Computed values

crystal & symmetry & theory & result & expt. \\
\hline
Cd$_{2}$SnS$_{3}$ & P$\bar{3}$m1 & PBEsol & frequency of the lowest Γ-point optical mode (negative values denote imaginary frequencies) 67.38 cm-1; mean linear thermal expansivity at room temperature 19.41 10⁻⁶/K; linear thermal expansion coefficient perpendicular to the c axis at room temperature 15.64 10⁻⁶/K; c-axis coefficient of thermal expansion (CTE) at room temperature 26.95 10⁻⁶/K; macroscopic Grüneisen parameter at room temperature 2.283; isobaric heat capacity at room temperature 149.28 J/(mol K) & - \\
Ti$_{3}$Pd & Pm$\bar{3}$n & r2SCAN & frequency of the lowest Γ-point optical mode (negative values denote imaginary frequencies) 136.2 cm-1; mean linear thermal expansivity at room temperature 9.618 10⁻⁶/K; macroscopic Grüneisen parameter at room temperature 1.690; isobaric heat capacity at room temperature 98.36 J/(mol K); third-law entropy at 298.15 K 128.76 J/(mol K) & - \\
Ti$_{6}$PdAu & Pm$\bar{3}$ & r2SCAN & frequency of the lowest Γ-point optical mode (negative values denote imaginary frequencies) 120.5 cm-1; mean linear thermal expansivity at room temperature 9.291 10⁻⁶/K; macroscopic Grüneisen parameter at room temperature 1.680; isobaric heat capacity at room temperature 195.36 J/(mol K); third-law entropy at 298.15 K 253.36 J/(mol K) & - \\
GaAl$_{3}$PSb$_{3}$ & Pm & PET-OMAD-S (machine-learned potential) & frequency of the lowest Γ-point optical mode (negative values denote imaginary frequencies) 54.17 cm-1; mean linear thermal expansivity at room temperature 5.153 10⁻⁶/K; macroscopic Grüneisen parameter at room temperature 0.612; isobaric heat capacity at room temperature 181.52 J/(mol K); third-law entropy at 298.15 K 253.52 J/(mol K) & - \\
Ga4PAs2Sb & Pmm2 & PBEsol & frequency of the lowest Γ-point optical mode (negative values denote imaginary frequencies) 55.80 cm-1; mean linear thermal expansivity at room temperature 6.040 10⁻⁶/K; macroscopic Grüneisen parameter at room temperature 0.738; isobaric heat capacity at room temperature 185.52 J/(mol K); third-law entropy at 298.15 K 263.36 J/(mol K) & - \\
GeSi$_{3}$O$_{8}$ & Pmmm & PET-OMAD-S (machine-learned potential) & frequency of the lowest Γ-point optical mode (negative values denote imaginary frequencies) 175.8 cm-1; mean linear thermal expansivity at room temperature 4.425 10⁻⁶/K; macroscopic Grüneisen parameter at room temperature 1.150; isobaric heat capacity at room temperature 181.9 J/(mol K); third-law entropy at 298.15 K 121.0 J/(mol K) & - \\
Cu$_{2}$InGaSe$_{4}$ & I$\bar{4}$ & PBEsol & frequency of the lowest Γ-point optical mode (negative values denote imaginary frequencies) 56.90 cm-1; mean linear thermal expansivity at room temperature 7.533 10⁻⁶/K; macroscopic Grüneisen parameter at room temperature 0.868; isobaric heat capacity at room temperature 191.12 J/(mol K); third-law entropy at 298.15 K 302.16 J/(mol K) & - \\
CrB-type HfPt & - & PBEsol & frequency of the lowest Γ-point optical mode (negative values denote imaginary frequencies) 89.08 cm-1; mean linear thermal expansivity at room temperature 7.436 10⁻⁶/K; macroscopic Grüneisen parameter at room temperature 1.900; isobaric heat capacity at room temperature 49.86 J/(mol K); third-law entropy at 298.15 K 84.06 J/(mol K) & - \\
InAlPAs & Pmm2 & PET-OMAD-S (machine-learned potential) & frequency of the lowest Γ-point optical mode (negative values denote imaginary frequencies) 73.40 cm-1; mean linear thermal expansivity at room temperature 3.768 10⁻⁶/K; macroscopic Grüneisen parameter at room temperature 0.488; isobaric heat capacity at room temperature 89.80 J/(mol K); third-law entropy at 298.15 K 122.28 J/(mol K) & - \\
pyrite-type GeN$_{2}$ & - & r2SCAN & frequency of the lowest Γ-point optical mode (negative values denote imaginary frequencies) 222.6 cm-1; mean linear thermal expansivity at room temperature 4.602 10⁻⁶/K; macroscopic Grüneisen parameter at room temperature 1.308; isobaric heat capacity at room temperature 44.85 J/(mol K); third-law entropy at 298.15 K 32.01 J/(mol K) & - \\
AuCuSn & I4/mmm & PBEsol & frequency of the lowest Γ-point optical mode (negative values denote imaginary frequencies) 36.83 cm-1; mean linear thermal expansivity at room temperature 19.34 10⁻⁶/K; macroscopic Grüneisen parameter at room temperature 2.728; isobaric heat capacity at room temperature 77.04 J/(mol K); third-law entropy at 298.15 K 135.81 J/(mol K) & - \\
NiCu$_{3}$ & Pmmm & PBEsol & frequency of the lowest Γ-point optical mode (negative values denote imaginary frequencies) 136.3 cm-1; mean linear thermal expansivity at room temperature 12.78 10⁻⁶/K; macroscopic Grüneisen parameter at room temperature 1.962; isobaric heat capacity at room temperature 96.52 J/(mol K); third-law entropy at 298.15 K 119.60 J/(mol K) & - \\
Ti$_{6}$PdCu & Pm$\bar{3}$ & PET-OMAD-S (machine-learned potential) & frequency of the lowest Γ-point optical mode (negative values denote imaginary frequencies) 139.1 cm-1; mean linear thermal expansivity at room temperature 11.31 10⁻⁶/K; macroscopic Grüneisen parameter at room temperature 1.624; isobaric heat capacity at room temperature 191.28 J/(mol K); third-law entropy at 298.15 K 255.20 J/(mol K) & - \\
CaMg$_{2}$Sb$_{2}$ & P$\bar{3}$m1 & PBEsol & frequency of the lowest Γ-point optical mode (negative values denote imaginary frequencies) 77.49 cm-1; mean linear thermal expansivity at room temperature 14.33 10⁻⁶/K; linear thermal expansion coefficient perpendicular to the c axis at room temperature 12.36 10⁻⁶/K; c-axis coefficient of thermal expansion (CTE) at room temperature 18.27 10⁻⁶/K; macroscopic Grüneisen parameter at room temperature 1.293; isobaric heat capacity at room temperature 120.20 J/(mol K) & - \\
Ti3AlC & Pm-3m & PBEsol & frequency of the lowest Γ-point optical mode (negative values denote imaginary frequencies) 226.3 cm-1; mean linear thermal expansivity at room temperature 6.143 10⁻⁶/K; macroscopic Grüneisen parameter at room temperature 1.243; isobaric heat capacity at room temperature 103.90 J/(mol K); third-law entropy at 298.15 K 107.90 J/(mol K) & - \\
scheelite-type ScVO4 & I41/a & PBEsol & frequency of the lowest Γ-point optical mode (negative values denote imaginary frequencies) 170.9 cm-1; mean linear thermal expansivity at room temperature 6.713 10⁻⁶/K; macroscopic Grüneisen parameter at room temperature 1.158; isobaric heat capacity at room temperature 111.00 J/(mol K); third-law entropy at 298.15 K 102.96 J/(mol K) & ScVO4 (zircon, I41/amd): linear thermal expansion coefficient = 3.9 10⁻⁶/K (along a, 293 to 1473 K, high-temperature XRD) \\